DFT results

Compound  Space group  System  Functional  Drude plasma energy ħω_p [eV]
WRu2Ir  Cmcm  wavelength: 633, thickness: 10  r2SCAN, from the optical spectrum  4.87
Ca2P5Th4  R-3m  -  r2SCAN, from the optical spectrum  3.16
TbZnSn2  P4/nmm  -  r2SCAN, from the optical spectrum  5.18
IrZr2  I4/mcm  -  r2SCAN, from the optical spectrum  3.39
NdHf3S6  C2/m  -  r2SCAN+rVV10, from the optical spectrum  4.22
AsNb3  P42/n  -  r2SCAN, from the optical spectrum  1.95
CoFe7  Im-3m  -  r2SCAN+rVV10, from the optical spectrum  6.21
CuMg2NiSbSn  R3m  -  r2SCAN+rVV10, from the optical spectrum  6.14
Al12Mn  Im-3  -  r2SCAN, from the optical spectrum  4.44
BaBiO3  Pm-3m  -  r2SCAN, from the optical spectrum  4.06
MgO12Zr6  R-3  -  r2SCAN+rVV10, from the optical spectrum  0.90
ZrCoSn  P-62m  -  r2SCAN, from the optical spectrum  1.77